DFT results

- DyPdPb (P-62m): r²SCAN (remark: metallic, and in good metals electrons carry most of the heat) ratio of bulk modulus to shear modulus 2.28, P-wave velocity V_P 3.56 km s⁻¹, shear sound velocity 1.87 km s⁻¹, mean sound speed 2.09 km s⁻¹, T_D 221 K, minimum lattice thermal conductivity 0.51 W m-1 K-1
- CoPtSnO6 (P42nm): r²SCAN+U ratio of bulk modulus to shear modulus 2.50, P-wave velocity V_P 6.54 km s⁻¹, shear sound velocity 3.34 km s⁻¹, mean sound speed 3.74 km s⁻¹, T_D 500 K, minimum lattice thermal conductivity 1.5 W m-1 K-1
- Pt8In (I4/mmm): r²SCAN (remark: metallic, and in good metals electrons carry most of the heat) ratio of bulk modulus to shear modulus 3.74, P-wave velocity V_P 4.14 km s⁻¹, shear sound velocity 1.84 km s⁻¹, mean sound speed 2.07 km s⁻¹, T_D 247 K, minimum lattice thermal conductivity 0.69 W m-1 K-1
- K2NaAg3(CN)6 (P-31m): r²SCAN ratio of bulk modulus to shear modulus 2.84, P-wave velocity V_P 3.24 km s⁻¹, shear sound velocity 1.59 km s⁻¹, mean sound speed 1.78 km s⁻¹, T_D 196 K, minimum lattice thermal conductivity 0.49 W m-1 K-1